1. BaCaMgSb2 in Cmc21: r²SCAN+rVV10 root-mean-square displacement of Ba along one axis at 0 K 0.043 Å, root-mean-square displacement of Ca along one axis at 0 K 0.054 Å, root-mean-square displacement of Mg along one axis at 0 K 0.061 Å, root-mean-square displacement of Sb along one axis at 0 K 0.040 Å
2. Ba2 F2 Li2 S1 Te1 in P4mm: HSE06 calculated smallest direct gap 3.494 eV
3. Ag1 Nb3 Pd1 in I4mm: r²SCAN imaginary part of the dielectric constant due to interband transitions at 3 eV 21, imaginary part of the dielectric constant due to interband transitions at 5 eV 11
4. Ga5 P3 S1 Se2 in Pmm2: r²SCAN shear modulus μ 36.6 GPa, Young's modulus (Y) 91.5 GPa, lateral contraction ratio ν 0.25, theoretical density 4.34 g/cm³, modulus of hydrostatic compression 60.6 GPa, A^U 0.92
5. Al8 Cu1 Ti2 W1 in Amm2, Ge_Al center (next to 6 Al, 2 Cu, 2 Ti and 2 W), 1 of 24 replaced: r²SCAN average DOS within approximately ±0.4 eV of the Fermi level 0.415 states/eV per atom
6. Be2 Mg3 Se2 Te3 in R3m, under biaxial strain of +2% in the (0001) plane: SCAN+rVV10 electron band mass 0.25 m_0
7. Cr1 Mn6 Ti5 in Immm, uniaxial strain ε = -1.5% along [010]: PBEsol average DOS within approximately ±0.4 eV of the Fermi level 0.924 states/eV per atom, strain-induced change in total energy 3.131 meV atom⁻¹, tension-positive uniaxial stress -5.312 GPa
8. c-In₂O₃, N_O–Zn_In pair: HSE06 metastable transition level ε(0/+1) measured from the VBM 2.46 eV, metastable transition level ε(0/+1) measured down from the CBM 0.15 eV, metastable transition level ε(−1/0) measured from the VBM 2.00 eV, metastable transition level ε(−1/0) measured down from the CBM 0.60 eV
9. B5 Ca1 Na3 O10 in P1̄: r²SCAN E_hull 3 meV atom⁻¹, cohesion energy 6.02 eV atom⁻¹, theoretical density 2.44 g/cm³; vs measured: density = 2.437 g/cm³ (triclinic, calculated from X-ray cell, X-ray diffraction)
10. Bi2 Cd1 in Pnnm: r²SCAN+rVV10 ΔHf 0.08 eV atom⁻¹
11. Ac1 Mo2 O8 Pa1 in I4̄: r²SCAN+U fully spin-polarised energy range at the top of the valence band 1.87 eV, E_CBM(opposite spin) − E_CBM 0.15 eV
12. BaPd2As2 in P4/mmm, (100) surface, ending in PdAs2 over BaPd: r²SCAN work function Φ 5.29 eV